{"formula": "Ni2Cr2Ge2O9", "sg": "P-3c1", "case": "temperature: 300", "xc": "Boltzmann equation in the hybrid HSE06", "mean ratio of phonon linewidth to phonon frequency at 300 K from the Boltzmann equation with HSE06 force constants [%]": 1.02, "relative coherence contribution to the lattice thermal conductivity at 300 K (BTE, HSE06) [%]": 3.34}